At the rVV10 level, a 2D slab of Hf₂Zr₃Se₇Te₃ (Cm) (N = 2 layers) shows an energy of cleavage of 0.4 J/m2.
According to r²SCAN+D3(BJ), a 2D slab of Hf₃Pt₂Se₁₀ (C2/m) (1-layer slab) has an energy of cleavage of 0.3 J/m2.
At the HSE06+D3 level, a 2D slab of Te₂As₂Se (R3̄m) (N = 3 layers) shows an energy of cleavage of 0.3 J/m2.
At the rVV10 level, a 2D slab of TaWS₂Se₂ (Cm) (N = 3 layers) shows an energy of cleavage of 0.5 J/m2.
At the r²SCAN+D3(BJ) level, a 2D slab of YFBr₂ (Immm) (N = 4 layers) shows an energy of cleavage of 0.2 J/m2.
At the DFT (LDA) level, a sheet of TlCuS (P4/nmm) (1 layer) shows an energy of cleavage of 0.3 J/m2.
At the DFT (LDA) level, a sheet of AsSeCl (P63mc) (3 layers) shows an energy of cleavage of 0.3 J/m2.
According to r²SCAN+D3(BJ), a sheet of ZrSe2 (R-3m) (4 layers) has an energy of cleavage of 0.3 J/m2.
At the rVV10 level, a 2D slab of neodymium(III) bromide (Cmcm) (1-layer slab) (remark: doubtful) shows an energy of cleavage of 0.3 J/m2.
According to PET-OMAD-S+D3(BJ) (machine-learned potential), a 2D slab of PbZnTe₂ (P3m1) (N = 2 layers) has an energy of cleavage of 0.5 J/m2.
According to r²SCAN+D3(BJ), a sheet of Sb6SSe3Te5 (Cm) (2 layers) has an energy of cleavage of 0.3 J/m2.
At the rVV10 level, a 2D slab of HfTa₂Te₆ (C2/m) (N = 2 layers) shows an energy of cleavage of 0.5 J/m2.
According to DFT (LDA), a 2D slab of CdI2-type vanadium dibromide (1-layer slab) (remark: not the ground state) has an energy of cleavage of 0.2 J/m2.
At the optB88-vdW level, a 2D slab of Bi2Te3-type diindium tritelluride (1-layer slab) shows an energy of cleavage of 0.4 J/m2.
At the r²SCAN+D3(BJ) level, a 2D slab of CuAsSe₂ (Pnma) (1-layer slab) shows an energy of cleavage of 0.6 J/m2.
At the rVV10 level, a 2D slab of HfSnS₄ (Pmc2₁) (N = 3 layers) shows an energy of cleavage of 0.4 J/m2.